DFT results

Compound & Symmetry & Method & Result \\
\hline
V$_{4}$Sb$_{2}$H & I4/mmm & PBEsol & mass density 7.46 g/cc; DOS at E$_{F}$ 0.65 per eV per atom \\
Li2NiO3 & C2/m & r2SCAN+U & mass density 4.24 g/cc; energy above the convex hull of competing phases -43 meV per atom \\